DFT results

* Ge9Si (R3m): SevenNet-0 (machine-learned potential) unit-cell volume (hexagonal axes) 698.5 Å³, number of formula units Z 3, volume per atom 23.28 Å³